First-principles data

DFT (r2SCAN) gives Ca2MgPd3Ge4 in P-4m2 a C11 of 112 GPa, a C12 of 57.1 GPa, a C13 of 81.6 GPa, a C33 of 124 GPa, a C44 of 32.1 GPa and a C66 of 25.3 GPa.
r²SCAN+rVV10 gives the (010) surface of Sb3AsS6 in Pmc21 (ending in S over Sb, S, S and Sb) a mean of the two principal surface stresses (tension positive) of 0.6 N/m.
hybrid DFT (HSE06) predicts that Zn2AuGaTe4 in I-42m has a theoretical band gap of 1.33 eV.
MACE-MPA-0 (machine-learned potential) predicts that In3B2NAs4 in R3m (remark: without LO-TO splitting) has a top zone-centre optical mode of 443 cm-1.
DFT (r2SCAN) gives the scandium-aluminum pair (Sc_Hf–Al_Zr) in ordered Hf0.5Zr0.5O2 in Pc (chemically ordered alloy) (remark: Al_Zr–Sc_Hf(+2) can rearrange into a lower defect; the host may rearrange around Al_Zr–Sc_Hf(+2); Al_Zr–Sc_Hf can rearrange into a lower defect; the host may rearrange around Al_Zr(+1); the host may rearrange around Sc_Hf(+1)) a complex binding energy (positive means attraction) for (Al_Zr–Sc_Hf)^+2 formed from Al_Zr^+1 + Sc_Hf^+1 of 0.71 eV.
r²SCAN+D3(BJ)-ATM predicts that neutral copper in an interstitial position in BaAg2IrF8 in P2/m (simulation box of 36 atoms) (remark: doubtful: the average over energy may be far from the value at the Fermi level itself, and can even change the other way) has a density of states N(E) averaged over approximately EF ± 0.4 eV of 0.307 states/eV per atom.
DFT (r2SCAN) predicts that ZrTi2NiPd3As4 in Pm has a Ni NQCC (absolute value) of 2.67 MHz and a highest-frequency Ni NQR line of 1.43 MHz.
r²SCAN+rVV10 gives SmNbO4 in C2/c a D_calc of 6.63 g/cm^3 and a formation energy with respect to competing phases of -127 meV atom⁻¹.
DFT (r2SCAN) predicts that Co3Ga2Ge2 in Immm has a largest atomic magnetic moment of 0.81 μB, a saturation magnetic polarisation Js of 0.19 T, a modulus of the electron spin polarization P(EF) of 4 % and an energy advantage of parallel spin alignment over the best alternative arrangement of 13 meV per magnetic atom.
DFT (r2SCAN) predicts that NaYb(CO3)2 in Pmc2_1 has a largest sphere-integrated spin magnetic moment of 0.85 μB and a stabilization energy of the best altermagnetic state over the best competing magnetic state of -1.6 meV per magnetic atom.
DFT (r2SCAN) gives NbV2W in P4/mmm a ρλ along the worst axis of 9.96 ×10⁻¹⁶ Ω m².
r²SCAN with the coupling to phonons gives Sc5HfN6 in C2/m a Sommerfeld constant γ from r2SCAN of 4.27 mJ/(mol K²).
DFT (r2SCAN) gives a neutral Mg vacancy in Mg4Nb2O9 in P-3c1 (site 4d at 1/3 2/3 0.31, Mg-rich) a formation energy without structural relaxation of 10.07 eV and a total moment difference (final − initial) of 2 μB.
r²SCAN with HSE06 band edges predicts that F on O's site in Bi4V2O11 in P-1 (site 2i at 0.02 0.76 0.49, in the growth that favours it most) (remark: further charges may be stable) has a ΔEf(q = +1) with the Fermi energy at the VBM of -1.92 eV.
r²SCAN+rVV10 gives a cubic Ge (110)/cubic ZnSe (110) stack (remark: this method missed its lab check) a CBM of the film relative to the substrate of -0.05 eV. Experiment gives the interface of Ge with ZnSe a conduction band offset of 0.51 eV (ZnSe's edge is the higher, average of several measurements, amorphous and crystalline Ge, photoemission).
DFT (r2SCAN) gives Co3Cu2Ga8 in Cmmm a magnetic moment of 0.00 Bohr magnetons per atom.
r²SCAN+rVV10 predicts that Sr4As2N in I4/mmm has a N NQCC (absolute value) of 0.096 MHz and a highest-frequency N NQR line of 0.072 MHz.
PET-OMat-S (machine-learned potential) gives Ta3FeCo7Sn in R3m an incompressibility of 187 GPa.
DFT (PBEsol) predicts that cubic BaZrO3 (uniaxial strain ε = -2% along [001]) has a lowest q = 0 optical phonon frequency ν_opt (minus sign if imaginary) of 70.97 cm-1, a mean electronic dielectric constant ε∞ of 4.935, a zero-frequency electronic refractive index (directional average) of 2.221 and an extraordinary minus ordinary refractive index of 0.009. When unstrained BaZrO3 (Pm-3m) is measured, the electronic permittivity is 4.
HSE06 + SOC predicts that holes in Li2BaMg2Si2 in R-3m has a peak τ-scaled power factor σS²/τ at 300 K of 7.0 ×10¹⁰ W/(m K² s), a peak τ-scaled power factor σS²/τ at 600 K of 15 ×10¹⁰ W/(m K² s) and a peak τ-scaled power factor σS²/τ at 900 K of 27 ×10¹⁰ W/(m K² s).
r²SCAN+rVV10 predicts that Cs4La3NpS8 in R-3m has an E_above_hull of 2 meV atom⁻¹, an E_coh of 4.96 eV per atom, a D_calc of 4.70 g/cm^3 and a formation energy E_f calculated with spin–orbit coupling (SOC) of -2.110 eV per atom.
r²SCAN+rVV10 gives TlInSnBr6 in P312 an energy offset between the first and second valence bands of 0.82 eV.
r²SCAN+D3(BJ) gives Zn3ScAlS6 in R3m a D_calc of 3.497 g/cm^3, a mean nearest-neighbour distance of 2.329 Å, a unit-cell edge length a of 3.795 Å, a lattice constant c of 52.59 Å and an average distance from the Sc site to its 4 nearest neighbors of 2.379 Å.
DFT (r2SCAN) gives TmZn3 in Pnma an ε′(633 nm) of -3.7 and an ε″(633 nm) of 20.